{"compound": "spinel cadmium indate", "system": "+2.4% (111) biaxial strain, out-of-plane dimension fixed", "method": "r2SCAN", "minimum optical phonon frequency ω_min at the Γ point (imaginary modes negative) [cm-1]": 88.30}
{"compound": "cubic Ti6IrBi", "space_group": "Pm-3, no. 200", "system": "(001) biaxial strain, ε = +1%", "method": "PET-OMat-S (machine-learned potential)", "minimum optical phonon frequency ω_min at the Γ point (imaginary modes negative) [cm-1]": 94.64}
{"compound": "rhombohedral HgZn6Se7", "space_group": "R3m, no. 160", "method": "PET-OMat-S (machine-learned potential)", "minimum optical phonon frequency ω_min at the Γ point (imaginary modes negative) [cm-1]": 21.66}
{"compound": "monoclinic ordered Hf0.5Zr0.5V5", "space_group": "C2/m, no. 12", "system": "(001) biaxial strain, ε = -0.8%", "method": "MACE-MPA-0 (machine-learned potential)", "minimum optical phonon frequency ω_min at the Γ point (imaginary modes negative) [cm-1]": 77.76}
{"compound": "tetragonal Sc4CoNi3", "space_group": "P4/mmm, no. 123", "method": "PBEsol", "minimum optical phonon frequency ω_min at the Γ point (imaginary modes negative) [cm-1]": 78.65}
{"compound": "tetragonal LaAu2B2C", "space_group": "I4/mmm, no. 139", "method": "r2SCAN", "minimum optical phonon frequency ω_min at the Γ point (imaginary modes negative) [cm-1]": 44.67}
{"compound": "trigonal SrInO6I", "space_group": "P312, no. 149", "system": "constrained to the RaInO6I lattice", "method": "PBEsol", "minimum optical phonon frequency ω_min at the Γ point (imaginary modes negative) [cm-1]": 67.12, "orientationally averaged electronic relative permittivity εr,∞": 3.361, "n_avg (long-wavelength limit, mean over directions)": 1.833}
{"compound": "triclinic RbCdAsBr3Cl3", "space_group": "P1, no. 1", "method": "HSE06", "minimum optical phonon frequency ω_min at the Γ point (imaginary modes negative) [cm-1]": 21.17}
{"compound": "trigonal In4P2AsSb", "space_group": "P3m1, no. 156", "system": "(0001) biaxial strain, ε = -3%", "method": "PET-OMAD-S (machine-learned potential)", "minimum optical phonon frequency ω_min at the Γ point (imaginary modes negative) [cm-1]": 28.48}
{"compound": "rhombohedral CuSnSbTe", "space_group": "R3m, no. 160", "method": "PBEsol", "minimum optical phonon frequency ω_min at the Γ point (imaginary modes negative) [cm-1]": 31.73}
{"compound": "orthorhombic ZrSnO4", "space_group": "Cmmm, no. 65", "system": "pressurized to 2 GPa", "method": "HISS", "minimum optical phonon frequency ω_min at the Γ point (imaginary modes negative) [cm-1]": 130.6}
{"compound": "tetragonal ScRhNi2", "space_group": "P4/mmm, no. 123", "system": "constrained to the ScRhPt2 lattice", "method": "r2SCAN", "minimum optical phonon frequency ω_min at the Γ point (imaginary modes negative) [cm-1]": 97.38}
{"compound": "cubic MnPd7", "space_group": "Fm-3m, no. 225", "system": "constrained to the MnFe7 lattice", "method": "PBEsol", "minimum optical phonon frequency ω_min at the Γ point (imaginary modes negative) [cm-1]": 146.6}
{"compound": "monoclinic Au2ZnSiS2Te2", "space_group": "C2, no. 5", "method": "HSE06", "minimum optical phonon frequency ω_min at the Γ point (imaginary modes negative) [cm-1]": 25.00}
{"compound": "tetragonal W2Cu3Zn", "space_group": "P4/mmm, no. 123", "method": "PBEsol", "minimum optical phonon frequency ω_min at the Γ point (imaginary modes negative) [cm-1]": 74.25, "e-ph resistivity at room temperature (I ∥ ab) [μΩ·cm]": 11.16, "phonon resistivity ρph parallel to c at room temperature [μΩ·cm]": 35.53, "total EPC strength λ": 0.630, "electron mean free path at room temperature [nm]": 8.480}
{"compound": "tetragonal Sn2C", "space_group": "I-4m2, no. 119", "method": "HISS", "minimum optical phonon frequency ω_min at the Γ point (imaginary modes negative) [cm-1]": -67.40}
{"compound": "tetragonal Ru2Ir3Ag", "space_group": "P4/mmm, no. 123", "method": "HSE06", "minimum optical phonon frequency ω_min at the Γ point (imaginary modes negative) [cm-1]": 75.54}
{"compound": "trigonal Cd4Zn2Se5Te", "space_group": "P3m1, no. 156", "system": "pressurized to 0.5 GPa", "method": "r2SCAN", "minimum optical phonon frequency ω_min at the Γ point (imaginary modes negative) [cm-1]": 21.32}
{"compound": "tetragonal Ir2PtNiAl2", "space_group": "P4mm, no. 99", "method": "PBEsol", "minimum optical phonon frequency ω_min at the Γ point (imaginary modes negative) [cm-1]": 88.75}
{"compound": "TaNi", "space_group": "P4/mmm", "method": "WC", "minimum optical phonon frequency ω_min at the Γ point (imaginary modes negative) [cm-1]": 180.1}
{"compound": "orthorhombic SnPbGe4", "space_group": "Imm2, no. 44", "system": "+4.5% [010]/[100] shear strain", "method": "PET-OMAD-S (machine-learned potential)", "minimum optical phonon frequency ω_min at the Γ point (imaginary modes negative) [cm-1]": 32.64}
{"compound": "triclinic Cd4Zn2Se2Te3S", "space_group": "P1, no. 1", "system": "(100) biaxial strain, ε = +1%", "method": "r2SCAN", "minimum optical phonon frequency ω_min at the Γ point (imaginary modes negative) [cm-1]": 36.14}
{"compound": "rhombohedral NbTiCN", "space_group": "R3m, no. 160", "system": "pressurized to 7.5 GPa", "method": "PET-OMat-S (machine-learned potential)", "minimum optical phonon frequency ω_min at the Γ point (imaginary modes negative) [cm-1]": 165.3}
{"compound": "orthorhombic ordered Cd0.25Hg0.75Te", "space_group": "Pmm2, no. 25", "method": "r2SCAN", "minimum optical phonon frequency ω_min at the Γ point (imaginary modes negative) [cm-1]": 17.37}
{"compound": "2H-AuAlO2", "space_group": "P63/mmc", "method": "r2SCAN", "minimum optical phonon frequency ω_min at the Γ point (imaginary modes negative) [cm-1]": 58.97}
{"compound": "cubic Na3TeF", "space_group": "Pm-3m, no. 221", "system": "(001) biaxial strain, ε = -0.8%", "method": "MACE-MPA-0 (machine-learned potential)", "minimum optical phonon frequency ω_min at the Γ point (imaginary modes negative) [cm-1]": 114.7}
{"compound": "trigonal Zr3SSe5", "space_group": "P3m1, no. 156", "system": "pressurized to 2 GPa", "method": "r²SCAN+D3(BJ)", "minimum optical phonon frequency ω_min at the Γ point (imaginary modes negative) [cm-1]": 28.08}
{"compound": "monoclinic Sc4FeTe", "space_group": "C2/c, no. 15", "method": "SevenNet-l3i5 (machine-learned potential)", "minimum optical phonon frequency ω_min at the Γ point (imaginary modes negative) [cm-1]": 65.96}
{"compound": "rhombohedral HgSbP", "space_group": "R3m, no. 160", "method": "PBEsol", "minimum optical phonon frequency ω_min at the Γ point (imaginary modes negative) [cm-1]": 34.87}
{"compound": "MoPt2-type WPt2", "system": "under uniaxial strain of -1.5% in the [100] direction", "method": "HSE06", "minimum optical phonon frequency ω_min at the Γ point (imaginary modes negative) [cm-1]": 113.8}
{"compound": "Cu3Au-type Ni3Mn", "system": "constrained to the Ni3Pd lattice", "method": "HSE06", "minimum optical phonon frequency ω_min at the Γ point (imaginary modes negative) [cm-1]": 175.3}
{"compound": "rhombohedral Y2InSe", "space_group": "R-3m, no. 166", "method": "PBEsol", "minimum optical phonon frequency ω_min at the Γ point (imaginary modes negative) [cm-1]": 101.7}